| compound | symmetry | method | result |
|---|---|---|---|
| Ca2 In3 Ni1 | Pmm2 | r2SCAN meta-GGA | E above hull 101 meV per atom; energy of cohesion 3.06 eV atom⁻¹; Fermi-level density of states 0.51 per eV per atom; band-structure Sommerfeld coefficient γ_band 7.20 mJ/(mol K²); theoretical density 5.44 g cm⁻³ |
| Cs3 Te6 Y2 Zr1 | C2/m | r²SCAN+rVV10 | E above hull 40 meV per atom; energy of cohesion 4.15 eV atom⁻¹; Fermi-level density of states 0.12 per eV per atom; band-structure Sommerfeld coefficient γ_band 3.4 mJ/(mol K²); theoretical density 5.27 g cm⁻³; heat of formation with spin-orbit effects included -1.475 eV atom⁻¹ |